Calculated properties

* w-BN (space group P6_3mc), +1% biaxial strain in the (11-20) plane, other dimensions held: r2SCAN elastic strain energy 3.577 meV per atom, average in-plane stress (σxx + σyy)/2 (tensile > 0) 10.29 GPa
* tetragonal Zn2HgMgSe4 (space group P-4m2), -1.5% biaxial strain in the (001) plane: PBEsol elastic strain energy 2.054 meV per atom, average in-plane stress (σxx + σyy)/2 (tensile > 0) -0.896 GPa
* tetragonal SnCdAs2 (space group P-4m2), +2.4% biaxial strain in the (001) plane: PET-OMat-S (machine-learned potential) elastic strain energy 4.544 meV per atom, average in-plane stress (σxx + σyy)/2 (tensile > 0) 0.956 GPa
* tetragonal SnAg2MgSe4 (space group I-42m), +1% biaxial strain in the (100) plane: AM05 elastic strain energy 0.623 meV per atom, average in-plane stress (σxx + σyy)/2 (tensile > 0) 0.370 GPa
* monoclinic TiIn2F6 (space group C2/m), +4.5% shear strain between [001] and [010]: r2SCAN (remark: doubtful: it relaxed to a cell whose proportions differ from the given one's by over 8%) elastic strain energy 0.392 meV per atom, shear component of the stress tensor 0.161 GPa
* chalcopyrite MgSiAs2, -2% biaxial strain in the (110) plane: LDA elastic strain energy 5.656 meV per atom, average in-plane stress (σxx + σyy)/2 (tensile > 0) -1.904 GPa
* tetragonal Al2Co3Fe (space group P4/mmm), +0.5% uniaxial strain along [001]: MACE-MPA-0 (machine-learned potential) elastic strain energy 0.168 meV per atom, uniaxial stress σ (positive in tension) 0.927 GPa
* Ti4Mn3Pd (space group P4/mmm), +1.6% uniaxial strain along [110], other dimensions held: SevenNet-l3i5 (machine-learned potential) elastic strain energy 2.338 meV per atom, uniaxial stress σ (positive in tension) 3.294 GPa
* hexagonal CoTiSi (space group P-62m), +2.4% uniaxial strain along [11-20]: PET-MAD-S 1.6 (machine-learned potential) elastic strain energy 4.478 meV per atom, uniaxial stress σ (positive in tension) 4.702 GPa
* orthorhombic Ge2N2O (space group Cmc2_1), +2% uniaxial strain along [010], other dimensions held: BLYP elastic strain energy 2.475 meV per atom, uniaxial stress σ (positive in tension) 2.608 GPa
* wurtzite ZnTe (space group P63mc), +1.2% biaxial strain in the (0001) plane: Stillinger-Weber (force field) elastic strain energy 2.271 meV per atom, average in-plane stress (σxx + σyy)/2 (tensile > 0) 1.074 GPa
* ScGa2AlN4 (space group P-4m2), -2% biaxial strain in the (110) plane: r2SCAN elastic strain energy 7.156 meV per atom, average in-plane stress (σxx + σyy)/2 (tensile > 0) -4.806 GPa